First-principles data

Calculations on YbNi2B2C (space group I4/mmm) with r2SCAN yield a cell volume V (Z = 2) of 126.6 Å³ and a volume per atom of 10.55 Å³.